orthorhombic CoNiGeSi (space group No. 25) by rev-vdW-DF2 (remark: doubtful: it relaxed to a cell whose proportions differ from the given one's by over 8%) -> cell volume 48.56 Å³, number of atoms in the cell 4
ZrSnO4 (space group I-4m2) by HSE06 -> unit cell volume (Z = 2) 168.0 Å³
cubic Ca3GeO5 (space group No. 215) by r²SCAN -> conventional cell volume 130.0 Å³, number of formula units Z 1, volume per atom 14.45 Å³
wurtzite GaN (space group P63mc) by GGA-PBE -> cell volume (Z = 2) 47.16 Å³